Formula; Space group; System; Method; Median mean free path of heat-carrying phonons [nm]; Median phonon group velocity (heat-carrying modes) [km/s]; Median τ of heat-carrying phonons [ps]
La5B4N9; No. 57; evaluated at temperature T = 300 K; r²SCAN; 26; 2.8; 7.1
RuS2 (ruthenium(IV) sulfide); No. 58; evaluated at temperature T = 600 K; r²SCAN; 36; 4.0; 8.5
bcc elemental chromium; -; evaluated at temperature T = 300 K; r²SCAN; 240; 3.4; 45
HoN; Fm-3m; at 600 K; r²SCAN; 11; 2.9; 4.4
ScPSe2S2; No. 2; evaluated at temperature T = 600 K; r2SCAN+rVV10; 15; 2.2; 6.0
CaMgSi (calcium magnesium silicide); No. 62; evaluated at temperature T = 300 K; r²SCAN; 24; 3.6; 6.2
open-framework elemental silicon (Si24); -; evaluated at temperature T = 300 K; r²SCAN; 470; 4.4; 95
VCuAgO4; No. 62; evaluated at temperature T = 300 K; r²SCAN; 8.5; 2.0; 4.3
InBa2SbO; No. 11; evaluated at temperature T = 300 K; r2SCAN+rVV10; 24; 1.7; 14
spinel Sc2CdSe4; -; evaluated at temperature T = 300 K; r2SCAN+rVV10; 97; 2.1; 34
RhInSr3O6; No. 167; evaluated at temperature T = 300 K; r²SCAN; 29; 3.0; 8.1
tapiolite ferrous tantalate; -; evaluated at temperature T = 600 K; r2SCAN+U; 9.4; 2.9; 2.6